Computed values

Calculations on the Y-Sc-In compound Y2ScIn2 (P4/mbm, no. 127) with r2SCAN+D3(BJ) yield a unit cell volume of 269.6 Å³ and a number of formula units Z of 2.